Ge(SO₃)₂ in P2₁/c, C substitutional on O, 4e site at (0.28, 0.17, 0.97), most favorable growth conditions for the defect / r²SCAN with HSE06 band edges / defect formation energy E^f for a mid-gap Fermi level 5.26 eV